Simulation summary

Within r2SCAN, Cr4GeS8 in F-43m (at 300 K) is found to have a cubic anharmonicity of the forces at classical thermal amplitudes as a percentage of the harmonic term of 16, a % of heat-carrying phonon scattering from 4ph processes of 3 and a tunnelling contribution as a percentage of thermal conductivity of 1.

Within r2SCAN, cubic Ho-In compound HoIn$_3$(100) in #221 (top layer HoIn, then 2 In and, on the other side, top layer 2 In, then HoIn) is found to have an avg. surface energy γ$_s$ of 0.88 J/m2 and a tensile surface stress averaged over both faces and all in-plane directions of 1.8 N/m.